Simulation summary

Formula; Space group; Method; VLT (10 nm film) [%]; Width of the hyperbolic region [eV]; Average interband ε₂ between 800 and 2500 nm
monoclinic Ba4RhI4; C2/m; r2SCAN+rVV10; 64; 0.44; 2.5
Cs2KAg2F7; I4/mmm; r2SCAN; 96; 0.34; 7.0
RhP2; Pnnm; r2SCAN; 30; 0.16; 3.0
MgZrAs2; R-3m; r2SCAN; 48; 0.00; 11
Ni3Cu; I4/mmm; r2SCAN; 24; 0.00; 48
tetragonal Tl2MnBr4Cl; P4/mmm; r2SCAN+U+rVV10; 92; 0.14; 2.2
orthorhombic SrCaAg3; Cmcm; r2SCAN; 42; 0.00; 25
hexagonal SrAuZn; P-6m2; r2SCAN; 36; 0.00; 21